hybrid DFT (HSE06) predicts that Cd3HgO4 in Pm-3m has a cell volume V of 106.8 Å³ and a number of atoms in the cell of 8.
DFT-PBEsol gives WCo₂ in Immm a cell volume V of 71.10 Å³, a number of atoms in the cell of 6 and a volume per atom of 11.85 Å³.
DFT (r2SCAN) predicts that PaIr3B2 in P6/mmm has a cell volume V of 81.42 Å³, a number of formula units Z of 1 and a volume per atom of 13.57 Å³.
DFT (r2SCAN) gives Cu₂HfIn in P6₃/mmc a cell volume V (8 atoms) of 131.2 Å³.